DFT results

We ran r2SCAN on tetragonal LiRu3Y4 in P4/mmm and found that its resistivity times mean free path along worst axis is 20.2 ×10⁻¹⁶ Ω m².
We ran r2SCAN on hexagonal Mg2Ni3P in P63/mmc and found that its resistivity times mean free path along worst axis is 23.8 ×10⁻¹⁶ Ω m².
When orthorhombic P4Rh7Y2 in Pmn21 is calculated with r2SCAN, the resistivity times mean free path along worst axis is 87.8 ×10⁻¹⁶ Ω m².
We ran r2SCAN on monoclinic Al2Ge4La3 in C2/m and found that its resistivity times mean free path along worst axis is 30.3 ×10⁻¹⁶ Ω m².
We ran r2SCAN on tetragonal Ge4IrPd3Sc2 in P-4m2 and found that its resistivity times mean free path along worst axis is 16.0 ×10⁻¹⁶ Ω m².
We ran r2SCAN on Y3Co4B4C3 in I4/mmm and found that its resistivity times mean free path along worst axis is 74.9 ×10⁻¹⁶ Ω m².
We ran r2SCAN on tetragonal Ga4Ir5Ti in P4/mmm and found that its resistivity times mean free path along worst axis is 151 ×10⁻¹⁶ Ω m².
When ScZrPt2Sn2 in R3m is calculated with r2SCAN, the resistivity times mean free path along worst axis is 35.5 ×10⁻¹⁶ Ω m².
We ran r2SCAN+rVV10 on rhombohedral BiCrSe2 in R-3m and found that its resistivity times mean free path along worst axis is 597 ×10⁻¹⁶ Ω m².
When orthorhombic Au8MgPd2 in Immm is calculated with r2SCAN, the resistivity times mean free path along worst axis is 13.0 ×10⁻¹⁶ Ω m².
When monoclinic Ca8Ga2Ir in C2/m is calculated with r2SCAN, the resistivity times mean free path along worst axis is 38.2 ×10⁻¹⁶ Ω m².
When tetragonal Cu8Zn in I4/mmm is calculated with r2SCAN, the resistivity times mean free path along worst axis is 8.00 ×10⁻¹⁶ Ω m².
When Zr2GeSi in P21/m is calculated with r2SCAN, the resistivity times mean free path along worst axis is 41.5 ×10⁻¹⁶ Ω m².
We ran r2SCAN on ZrCuGa in P63/mmc and found that its resistivity times mean free path along worst axis is 12.4 ×10⁻¹⁶ Ω m².
When tetragonal AsMgRh2 in P4/mmm is calculated with r2SCAN, the resistivity times mean free path along worst axis is 16.1 ×10⁻¹⁶ Ω m².
When Mn2AlB2 in P4/mbm is calculated with r2SCAN, the resistivity times mean free path along worst axis is 84.5 ×10⁻¹⁶ Ω m².
When ZrTi3As2 in I4mm is calculated with r2SCAN, the resistivity times mean free path along worst axis is 44.3 ×10⁻¹⁶ Ω m².
When La4Ir2Br in R-3m is calculated with r2SCAN+rVV10, the resistivity times mean free path along worst axis is 66.8 ×10⁻¹⁶ Ω m².
We ran r2SCAN on hexagonal AlBaZn in P-6m2 and found that its resistivity times mean free path along worst axis is 58.8 ×10⁻¹⁶ Ω m² and its spin polarisation of current is -9 %.
We ran r2SCAN on orthorhombic NbS2V in Pnma and found that its resistivity times mean free path along worst axis is 324 ×10⁻¹⁶ Ω m².
When Mg5CuZn4 in P4/mmm is calculated with r2SCAN, the resistivity times mean free path along worst axis is 10.2 ×10⁻¹⁶ Ω m².
We ran r2SCAN+rVV10 on Ba2SiP3 in Cmce and found that its resistivity times mean free path along worst axis is 184 ×10⁻¹⁶ Ω m².
When orthorhombic AsNNb3 in Cmcm is calculated with r2SCAN, the resistivity times mean free path along worst axis is 22.5 ×10⁻¹⁶ Ω m².
When VWMo in I4mm is calculated with r2SCAN, the resistivity times mean free path along worst axis is 9.67 ×10⁻¹⁶ Ω m².